Computed values

HfNiGe (Pnma); r2SCAN; electronic density of states N(EF) with SO coupling 0.13 per eV per atom
Fe2 Hf3 (P4/mmm, No. 123); r2SCAN; electronic density of states N(EF) with SO coupling 0.60 per eV per atom; cohesive energy Ec including the spin-orbit interaction 5.54 eV atom⁻¹
Sr5 Te6 Y1 (C2/m, No. 12); r2SCAN+rVV10; electronic density of states N(EF) with SO coupling 0.25 per eV per atom
TaCoP2 (Pnma); r2SCAN; electronic density of states N(EF) with SO coupling 0.43 per eV per atom; cohesive energy Ec including the spin-orbit interaction 5.45 eV atom⁻¹
ordered Mg₀.₂Hg₀.₈Se (I4̄m2, No. 119); r2SCAN+rVV10; electronic density of states N(EF) with SO coupling 0.00 per eV per atom
Zr2Au3Al2 (C2/m); r2SCAN; electronic density of states N(EF) with SO coupling 0.37 per eV per atom
MgIn6Sn (P4/mmm); r2SCAN; electronic density of states N(EF) with SO coupling 0.47 per eV per atom
PdVTe2 (Pmna); r2SCAN+rVV10; electronic density of states N(EF) with SO coupling 0.39 per eV per atom
Ba5 Ga2 Sn5 (C2/m, No. 12); r2SCAN; electronic density of states N(EF) with SO coupling 0.37 per eV per atom
C1 Ga2 Ta4 (Pbam, No. 55); r2SCAN; electronic density of states N(EF) with SO coupling 0.40 per eV per atom
Ir1 Ni2 Pd1 (R3̄m, No. 166); r2SCAN; electronic density of states N(EF) with SO coupling 0.78 per eV per atom
La4SnSbS2 (P2/m); r2SCAN+rVV10; electronic density of states N(EF) with SO coupling 0.34 per eV per atom